DFT results

Crystal & Symmetry & System & Method & Volume [Å³ per atom] \\
\hline
rhombohedral Al2In3Sb2As3 & #160 & under uniaxial strain of +2% in the [1-100] direction & PET-MAD-S 1.6 (machine-learned potential) & 28.9 \\
Cu4Ni2Sn3Sb3 & R32 & - & HISS+SOC & 18.0 \\
monoclinic Cu(C4H4N2)(NO3)2·2H2O & #15 & - & r²SCAN+rVV10 & 9.2 \\
rhombohedral Sc8C3NSe3 & #166 & - & r2SCAN & 16.6 \\